DFT results

InGa3Al3As7 in R3m, No. 160, neutral Al-on-As antisite (Al_As) (site 3 of 7), calculated in a cell of 42 atoms by r2SCAN (remark: doubtful: the moment doesn't fit the electron count, so bands are partly filled on this k-mesh) → total spin moment m_s of the cell 1 μ_B, maximum local spin moment 0.135 μ_B